## ordered Sr0.8Ca0.2Mg (P4/mmm)
r2SCAN results
permittivity at 633 nm (ε1): -4.8
permittivity at 633 nm (ε2): 11

## KNaSmNbO5 (P4/nmm)
r2SCAN results
quadrupole coupling size (Na): 1.87 MHz
highest NQR line (Na): 0.933 MHz
field gradient Vzz (Nb): 9.34 ×10²¹ V/m²
field gradient's asymmetry (Nb): 0.00
quadrupole coupling size (Nb): 72.3 MHz
highest NQR line (Nb): 12.0 MHz

## Ba2CdNpO6 (P21/c)
r2SCAN results
energy above hull: 0.0 meV/atom
cohesive energy: 5.54 eV/atom
density: 7.53 g/cm³
formation energy with spin-orbit coupling: -2.918 eV/atom

## Sr2P3 (P21/c)
r2SCAN+rVV10 results
volume: 24.5 Å³/atom

## rock-salt ThP (100)/fcc Cu (100) junction
r2SCAN+rVV10 results
work of separation: 2.09 J/m²
shortest distance across: 2.52 Å
contact potential: -1.76 eV

## (031) PaVO5 surface (Pbcm)
r2SCAN results
surface energy: 0.68 J/m2

## Ag3SO4F (P-43m)
HSE06 results
calculated band gap: 2.63 eV

## NbWCN (Amm2)
PBEsol results
phonon-limited resistivity at 300 K: 14.8 μΩ cm